Computed values

Formula & Symmetry & Case & Theory & Remark & Result & lab value \\
\hline
Na3PTe4 & I-43m & - & r2SCAN+rVV10 & - & reflectance at 450 nm 32 %; reflectance at 550 nm 30 %; reflectance at 633 nm 29 %; reflectance at 650 nm 29 % & - \\
YAgSn$_2$Se$_4$ & P2/m, no. 10 & - & HSE06 + spin-orbit coupling & - & undoped electrical conductivity over relaxation time at 600 K 0.0013 ×10¹⁸ per Ω m s; undoped electrical conductivity over relaxation time at 900 K 0.053 ×10¹⁸ per Ω m s & - \\
Mg$_3$W$_3$Si$_4$O$_{10}$S$_6$F$_2$ & P1, no. 1 & - & r2SCAN meta-GGA & - & high-frequency dielectric constant ε$_∞$ (r2SCAN) 5.31 & - \\
SrZnAsF & P4/nmm, no. 129 & point defect Co$_{Zn}$ & r2SCAN with HSE06 band edges & - & number of unpaired electrons in the 0 charge state 3; number of unpaired electrons in the -1 charge state 2 & - \\
Ca$_2$InSn$_5$ & Pbam, no. 55 & - & r2SCAN meta-GGA & - & average volume per atom 26.5 A^3/atom & - \\
Br5 F1 Rb2 U1 & Cm & - & r2SCAN+U & - & energy above the ground-state hull 30 meV atom⁻¹; density ρ 4.22 g/cm3 & - \\
BaSr$_2$CaRh & P4/mmm, no. 123 & - & r2SCAN meta-GGA & - & average Bader charge of Ba 0.47 e; average Bader charge of Sr 0.99 e; average Bader charge of Ca 0.93 e; average Bader charge of Rh -3.24 e & - \\
K$_2$BaTa$_2$O$_7$ & I4/mmm, no. 139 & - & DFT (PBEsol) & - & min. optical phonon freq. at Γ (imag. as negative) 68.72 cm⁻¹ & - \\
Sr$_2$Mg$_{0.75}$Ca$_{0.25}$WO$_6$ & I4/m, no. 87 & randomly substituted solid solution & r2SCAN meta-GGA & The cell didn't keep the structure that is given, since the atoms of one kind of site moved 0.30 Å together, so its values are those of a distorted form & avg. interatomic distance for bonded Mg–O pairs 2.09 Å; avg. interatomic distance for bonded Ca–O pairs 2.23 Å & - \\
Y$_7$AsS$_5$ & Cmcm, no. 63 & - & r2SCAN meta-GGA & - & intraband plasma frequency 2.41 eV; RMS Fermi velocity 3.33 ×10⁵ m/s; resistivity–mean free path product (ρλ) 30.2 ×10⁻¹⁶ Ω m²; lowest free-carrier plasma energy 1.97 eV; Drude plasma energy (maximum over directions) 2.76 eV; ρλ product along the best axis 23.9 ×10⁻¹⁶ Ω m² & - \\
10H-zinc sulphide & - & - & HSE06 hybrid DFT & - & calculated bandgap 3.39 eV & ZnS (phase not stated): band gap = 3.7 eV (bulk) \\
Ta$_4$NbCr & P4/mmm, no. 123 & - & r2SCAN meta-GGA & - & unscreened free-electron (Drude) plasma energy 6.75 eV; smallest principal value of unscreened ħω_p 4.65 eV; lowest plasmon energy 21.59 eV; opaque-surface solar absorptance α$_{sol}$ 35 %; daylight transmission at 10 nm thickness 23 %; width of the hyperbolic region 0.00 eV & - \\
Lu$_2$O$_3$ (110)/ZnTe (110) interface & - & - & r2SCAN+rVV10 with HSE06 band edges & - & ΔE$_v$ (Lu$_2$O$_3$ relative to ZnTe) -2.41 eV; ΔE$_c$ (Lu$_2$O$_3$ relative to ZnTe) 1.27 eV & - \\
PbWO$_3$ & Cmmm, no. 65 & - & SevenNet-0 (machine-learned potential) & - & elastic Debye temperature θ$_D$ 207.1 K & - \\
NaVIO$_6$ & P312, no. 149 & - & r2SCAN meta-GGA & - & V spin moment magnitude (with SOC) 0.72 μ_B & - \\
MnCo3Ga4 & P4/mmm & - & r2SCAN meta-GGA & - & distance between the nearest cobalt and gallium atoms 2.46 Å; distance between the nearest manganese and gallium atoms 2.63 Å & - \\
Cs$_2$InCl$_5$ & P4/mmm, no. 123 & +1% [100] uniaxial strain, lateral dimensions fixed & DFT-LDA & - & calculated bandgap 2.96 eV & - \\
Cu$_2$In$_3$Ga$_9$ & Immm, no. 71 & - & r2SCAN meta-GGA & - & electron occupation of the 4s subshell per gallium atom 1.2; normalized first moment of the occupied Ga 4s projected density of states about E$_F$ -6.04 eV; electron occupation of the 4p subshell per gallium atom 2.1; normalized first moment of the occupied Ga 4p projected density of states about E$_F$ -3.99 eV & - \\
GdPd$_2$Si$_2$ & I4/mmm, no. 139 & -4.5% [001] uniaxial strain & r2SCAN meta-GGA & - & average volume per atom 17.1 A^3/atom & - \\
Pt (111) contact to ML phosphorene & - & - & r2SCAN+rVV10 & the sheet didn't stay whole & unrelaxed separation energy per unit area 3.18 J m⁻²; sheet-to-surface distance 2.04 Å; WF of the contact 5.85 eV; vacuum level with the sheet relative to that without it -1.35 eV & - \\
Mg$_2$ZrRh$_4$Sn & P4/mmm, no. 123 & - & r2SCAN meta-GGA & - & average volume per atom 15.8 A^3/atom & - \\
V$_6$N$_5$ & Cmmm, no. 65 & - & r2SCAN meta-GGA & the magnetic order is undecided & magnetic moment 0.08 μB per atom & - \\
CaCu$_2$Al$_2$ & I4/mmm, no. 139 & - & r2SCAN meta-GGA & - & distance between the nearest copper and aluminum atoms 2.43 Å; distance between the nearest calcium and copper atoms 3.26 Å & - \\
CsPO$_2$NH & R$\bar{3}$, no. 148 & - & r2SCAN meta-GGA & - & elastic shear modulus 13 GPa; tensile modulus 35 GPa & - \\
alpha-IrSn$_4$(01$\bar{1}$2) surface & - & - & r2SCAN meta-GGA & - & work function 4.33 eV & - \\
BaMnS$_3$ & Pnma, no. 62 & - & r2SCAN meta-GGA & - & ratio of bulk to shear moduli (K/G) 2.43; longitudinal sound velocity v$_L$ 4.05 km/s; v$_t$ 2.09 km/s; average elastic wave velocity v$_m$ 2.34 km/s; Debye temperature θ$_D$ 246 K; κ$_{ph}$,min 0.57 W/mK & - \\
Cr$_2$SiO$_4$ (chromium(II) orthosilicate) & Fddd, no. 70 & - & vdW-DF-cx & - & ΔH$_f$ -2.02 eV per atom & - \\
BaSrLaBiO$_6$ & Pc, no. 7 & temperature: 300 K & r2SCAN meta-GGA & - & cutoff frequency for 50% of the phonon heat transport in 100 nm grains 48 cm⁻¹; cutoff frequency for 90% of the phonon heat transport in 100 nm grains 189 cm⁻¹ & - \\
Tl$_5$AsS$_4$Cl$_2$ & Amm2, no. 38 & - & r2SCAN+rVV10 & - & electron occupation of the 3p subshell per sulfur atom 4.5; occupied S 3p band center relative to the valence band maximum -2.31 eV; electron occupation of the 3p subshell per chlorine atom 5.4; occupied Cl 3p band center relative to the valence band maximum -2.45 eV & - \\
Zr$_8$NiCu$_3$ & P4/mmm, no. 123 & - & r2SCAN meta-GGA & - & density of electronic states at ε$_F$ 0.52 per eV per atom & - \\
Sn$_5$Sb$_4$Se & I4/mmm, no. 139 & - & r2SCAN+rVV10 & - & distance between the nearest tin and selenium atoms 3.00 Å; distance between the nearest tin and antimony atoms 3.02 Å & - \\
Sr$_8$CuIn$_2$ & C2/m, no. 12 & - & r2SCAN meta-GGA & - & energy above the ground-state hull 62 meV atom⁻¹; cohesive energy 2.30 eV per atom; density ρ 3.75 g/cm3 & - \\